DFT-r2SCAN run on tetragonal Ga₂Te₅ (I4/m) finished: volume of the unit cell = 461.2 Å³, number of atoms in the cell = 14
DFT-r2SCAN run on hexagonal CsRh₂In₉ (P6/mmm) finished: cell volume (Z = 1) = 302.5 Å³
OFR2 run on tetragonal HfGaSb (P4/nmm) finished: cell volume (6 atoms) = 124.2 Å³
DFT-r2SCAN run on rhombohedral AgHS (R3m) finished: volume of the unit cell (hexagonal axes) = 155.9 Å³, number of atoms in the cell = 9